Simulation summary

Calculations on Bi<sub>2</sub>TiO<sub>5</sub> [Cmc2<sub>1</sub>] (wavelength: 589) with HSE06 with independent particles, at long wavelengths yield a static refractive index (HSE06, independent-particle approximation) of 2.15 and a static birefringence Δn (HSE06, IPA) of 0.014.